Calculated properties

formula, symmetry, system, theory, remark, result
YMgInS4, #74, at 600 K, r2SCAN, -, phonon frequency below which 50% of the heat is carried for a grain size of 100 nm 53 1/cm; phonon frequency below which 90% of the heat is carried for a grain size of 100 nm 143 1/cm
Na3Ca4(PO4)3(TeO3), P63, -, r2SCAN+rVV10, -, net magnetization 0.00 μ_B/atom
Nb4Au, Fmmm, -, r2SCAN, -, DOS(E_F) 0.89 per eV per atom
BaBi2F8, #12, -, r2SCAN, -, average phonon frequency of the Ba atoms 88 1/cm; average phonon frequency of the Bi atoms 110 1/cm; average phonon frequency of the F atoms 231 1/cm
Ga3VO7, #5, -, r2SCAN, -, net magnetization 0.00 μ_B/atom
La2Pt4Ga3P, #115, -, r2SCAN, -, ε_2^inter(0.5 eV) 71; ε_2^inter(0.75 eV) 49; ε_2^inter(1 eV) 37; ε_2^inter(1.25 eV) 25; ε_2^inter(1.5 eV) 20; ε_2^inter(2 eV) 11
ferric antimonate (FeSbO4), #65, -, r2SCAN+U, without LO-TO splitting, highest-frequency Γ mode without LO–TO splitting 759 1/cm
SrCu2O3, #65, -, PBEsol+U, -, ion-clamped dielectric constant 7.65; ionic permittivity 5.89; RI 2.77; birefringence Δn 1.552; normal-incidence reflectance below the band gap 0.220; optical polarizability 12.9 Å³ per formula unit
Ta(100) grown on LaMg3(100), -, -, r2SCAN+rVV10, -, ideal work of separation (W_sep) 2.70 J m⁻²; shortest nearest-neighbor distance across the interface 2.93 Å; Φ(film) − Φ(substrate) 0.466 eV
PdZnAl, #107, -, r2SCAN, -, average Pd Bader charge -1.47 e; average Zn Bader charge -0.10 e; average Al Bader charge 1.57 e
lanthanum orthotantalate (LaTaO4), #88, at 1.5 GPa, r2SCANh+SOC, -, computed electronic band gap 6.10 eV
Zn2Ti3O8, #12, p-type carriers, HSE06 + spin-orbit coupling, -, Seebeck coefficient α for a doping density of 1e+18/cm³ at 300 K 672 μV K⁻¹; Seebeck coefficient α for a doping density of 1e+19/cm³ at 300 K 474 μV K⁻¹; Seebeck coefficient α for a doping density of 1e+20/cm³ at 300 K 283 μV K⁻¹; Seebeck coefficient α for a doping density of 1e+21/cm³ at 300 K 129 μV K⁻¹
Ti2AlN(0001) grown on cubic HfO2(111), -, -, r2SCAN+rVV10, this method failed a lab check: work of separation, ideal work of separation (W_sep) 2.05 J m⁻²
LaTi2Rh2, #139, -, r2SCAN, -, DOS(E_F) 0.93 per eV per atom
Rb2PaI4Cl2, #12, -, r2SCAN+rVV10, -, electron effective mass along [010] 3.0 m_0; electron effective mass at 6° from the a axis 35 m_0
MnNi2, Pnma, -, r2SCAN, -, J_s 1.70 T; spin polarization at the Fermi level -54 %
La3NiN, Pnma, -, r2SCAN, -, ρλ product along the least favorable axis 38.4 ×10⁻¹⁶ Ω m²
Ca2Mg6Ge3, #189, -, r2SCAN, -, Ca 3d partial density of states at the Fermi level per eV per Ca atom 0.37; Ge 4s partial density of states at the Fermi level per eV per Ge atom 0.016; Ge 4p partial density of states at the Fermi level per eV per Ge atom 0.31
Pd5InSn, P4/mmm, -, r2SCAN, -, 5s-projected electron count per Sn site in the occupied bands 1.4; E_F-referenced center of mass of the occupied Sn 5s partial DOS -7.79 eV; 5p-projected electron count per Sn site in the occupied bands 2.5; E_F-referenced center of mass of the occupied Sn 5p partial DOS -3.22 eV
CoGaTeO6, P42nm, -, r2SCAN + spin-orbit coupling, -, spin-orbit-induced spin splitting in the valence band 0.00 meV; conduction band spin-splitting energy 0.00 meV
"MgSiAs2(110)/ZnGeAs2(110), lattice match 2", -, -, r2SCAN+rVV10 with dielectric-dependent hybrid r2SCAN band edges, this method missed its lab check, valence band discontinuity ΔE_v (positive if higher in the film) -0.74 eV; conduction band discontinuity ΔE_c (positive if higher in the film) 0.26 eV
KInS2, #166, -, HSE06, -, computed minimum vertical gap between the valence and conduction bands 3.11 eV; computed band gap with SOC 2.92 eV
Y6Ni2S, #14, -, r2SCAN, -, 4d-projected electron count per Y site in the occupied bands 2.1; E_F-referenced center of mass of the occupied Y 4d partial DOS -1.46 eV; 3d-projected electron count per Ni site in the occupied bands 8.9; E_F-referenced center of mass of the occupied Ni 3d partial DOS -1.86 eV; 3p-projected electron count per S site in the occupied bands 4.6; E_F-referenced center of mass of the occupied S 3p partial DOS -5.07 eV
Cs2OsP2, #72, 189Os nuclear gamma resonance (NGR) spectrum, r2SCAN+rVV10, -, osmium isomer shift δ_IS (rel. to Ir-189 source) -0.48 mm/s
K2MnSe2, #72, (110) surface, r2SCAN, -, surface energy σ 0.27 J m⁻²
BaZrO3, I4/mcm, electrons, r2SCAN + spin-orbit coupling, -, Seebeck coefficient α for a doping density of 1e+18/cm³ at 900 K -698 μV K⁻¹; Seebeck coefficient α for a doping density of 1e+19/cm³ at 900 K -500 μV K⁻¹; Seebeck coefficient α for a doping density of 1e+20/cm³ at 900 K -306 μV K⁻¹; Seebeck coefficient α for a doping density of 1e+21/cm³ at 900 K -136 μV K⁻¹
MgBe2Se3, #9, p-type carriers, r2SCAN + spin-orbit coupling, -, maximum S²σ/τ at 300 K for abs(S) ≥ 100 μV/K 8.2 ×10¹⁰ W/(m K² s)
CdIBr, #160, (01-18) surface, r2SCAN+rVV10, -, surface energy σ 0.23 J m⁻²
AgPtF6, #15, -, r2SCAN, -, E_form -1.47 eV atom⁻¹
CH8BLiN2O, C2/c, -, r2SCAN+rVV10, -, V_zz at the O nucleus 12.6 ×10²¹ V/m²; O quadrupolar asymmetry parameter η_Q 0.85; O quadrupolar coupling constant C_Q (absolute value) 7.83 MHz; highest nuclear quadrupole resonance frequency of oxygen 2.12 MHz
C10H10BrO5P, #2, -, r2SCAN+rVV10 shifted to the HSE06 gap, -, computed absorption onset energy minus bandgap 0.05 eV; optical absorption edge at 10 μm⁻¹ (direct transitions only) 3.55 eV; direct optical absorption coefficient α at λ = 589 nm 0.00 per μm; ideal PCE at 0.5 μm absorber thickness (direct transitions only) 1.8 %
CdIn4As4S, #160, "(01-120) surface, terminated by CdIn4As4S over CdIn4As4S, from the bulk band edges", r2SCAN+rVV10, -, conduction band minimum below the vacuum level 4.96 eV